Computed values

[DFT-r2SCAN] Ti2Ru3Al (P4/mmm): Drude plasma frequency = 4.90 eV, RMS Fermi velocity = 5.42 ×10⁵ m/s, figure of merit ρ_0λ = 12.6 ×10⁻¹⁶ Ω m², plasma frequency along the direction where it is lowest = 4.82 eV, maximum plasma frequency = 4.94 eV, electrical resistivity times electron mean free path (ρ·λ) for transport along the best axis = 11.0 ×10⁻¹⁶ Ω m²
[DFT-r2SCAN] HfZr2Ni4Ge4 (Immm): ε_1 at 633 nm = 5.9, ε″(633 nm) = 21
[DFT-r2SCAN] TaP4 (C2/c): perceptual lightness L* = 72, CIELAB a* (+ red, − green) = -2, CIELAB b* (+ yellow, − blue) = 3, CIELAB chroma C* = 4
[DFT-r2SCAN] La3MgZn4 (R-3m): atomic volume = 24.6 Å^3/atom
[DFT-HSE06] AgGaTeSe (11-1) (Cc), outermost layer Se, subsurface Ga, from the bulk band edges: VBM depth below vacuum = 5.75 eV
[DFT-r2SCAN] YAuGa6 (P4/mmm): Y 4d orbital occupancy per atom = 2.0, Y 4d-band center vs. E_F (occupied states) = -2.80 eV, Au 5d orbital occupancy per atom = 9.5, Au 5d-band center vs. E_F (occupied states) = -6.08 eV, Ga 4s orbital occupancy per atom = 1.1, Ga 4s-band center vs. E_F (occupied states) = -7.00 eV
[DFT-r2SCAN] amorphous Fe76B16Si8 (remark: a learned potential made the glass): harmonic phonon specific heat at 100 K = 0.232 J/(g K), harmonic phonon specific heat at 150 K = 0.336 J/(g K), harmonic phonon specific heat at 200 K = 0.399 J/(g K), harmonic phonon specific heat at 250 K = 0.438 J/(g K), harmonic phonon specific heat at 300 K = 0.463 J/(g K), harmonic phonon specific heat at 400 K = 0.492 J/(g K)
[r²SCAN+rVV10 with HSE06 band edges] CsAs2Se3 (Pnma), Se-site vacancy (V_Se), 8d: 0.12, 0.51, 0.34 (remark: further charges may be stable): photoluminescence linewidth at 300 K for recombination of a conduction-band electron with the defect in charge state +1 = 0.46 eV